* ZrRhPtZn [I$\bar{4}$m2, #119]: r²SCAN permittivity at 633 nm (ε1) 8.2, permittivity at 633 nm (ε2) 24
* SrYPt$_2$ [Pmn2$_1$, #31]: r²SCAN permittivity at 633 nm (ε1) 2.6, permittivity at 633 nm (ε2) 18
* CaMg$_2$Pt$_2$ [P4/mbm, #127]: r²SCAN permittivity at 633 nm (ε1) -7.1, permittivity at 633 nm (ε2) 13
* TiAl$_3$C$_3$ [P6$_3$/mmc, #194]: r²SCAN permittivity at 633 nm (ε1) 6.2, permittivity at 633 nm (ε2) 6.5